Calculated properties

r2SCAN+rVV10 run on Si22.7Y14.5O54N8.8 glass (remark: a learned potential made the glass) finished: Born effective charge averaged over N atoms = -2.26 e, Born effective charge averaged over O atoms = -1.97 e, Born effective charge averaged over Si atoms = 3.22 e, Born effective charge averaged over Y atoms = 3.69 e
r2SCAN+rVV10 run on cubic BaS (100) grown on triclinic HfZrO4 (001) [baddeleyite (001)] finished: W_sep = 0.80 J/m2, minimum interfacial distance = 2.49 Å, interface dipole = -1.50 eV